## SnGe2SiSe8 (P2), Al substituting for Ge (site 2 of 2), 1 in 8
HSE06 results
total spin magnetic moment of the cell: 1 μB
largest local magnetic moment (spin contribution): 0.056 μB

## Al3Ga2InP6 (P-4m2), neutral Ga self-interstitial (Ga_i), simulation box of 24 atoms
HSE06 results
remark: doubtful
total spin magnetic moment of the cell: 0.000 μB
largest local magnetic moment (spin contribution): 0.000 μB

## InNa3Cl6 (R3), neutral Cl self-interstitial (Cl_i), simulation box of 30 atoms
TASK results
total spin magnetic moment of the cell: 1 μB
largest local magnetic moment (spin contribution): 0.440 μB

## Ga5NbSe9 (P1), pair in the far arrangement
r2SCAN results
total spin magnetic moment of the cell: 4 μB
largest local magnetic moment (spin contribution): 1.231 μB
E_int of the pair (< 0 for attraction): -0.030 eV